Calculated properties

| compound | space group | case | functional | remark | result |
|---|---|---|---|---|---|
| CsRbSe | F-43m | - | DFT-PBEsol | - | formation energy -1.07 eV per atom |
| Cu₃PS₄ | No. 215 | - | hybrid DFT (HSE06) | - | Poisson's ratio (Hill average) 0.318; longitudinal speed of sound in a polycrystal 5.368 km/s; transverse speed of sound in a polycrystal 2.773 km/s; elastic Debye temperature 355.3 K |
| ordered Cs₀.₅K₀.₅ClO₄ | No. 166 | positive charge carriers (holes) | r²SCAN + SOC | The holes are so heavy that they may hop rather than move in bands, which the calculation assumes | Seebeck coefficient at 600 K (doping 1e+18 per cm³) 896 μV/K; Seebeck coefficient at 600 K (doping 1e+19 per cm³) 698 μV/K; Seebeck coefficient at 600 K (doping 1e+20 per cm³) 499 μV/K; Seebeck coefficient at 600 K (doping 1e+21 per cm³) 301 μV/K |
| α-SnO | - | (001) surface plane, Sn-terminated, with 2 O beneath | r²SCAN+rVV10 | - | cleavage energy 32.8 meV/Å²; tensile surface stress averaged over directions 0.5 N/m |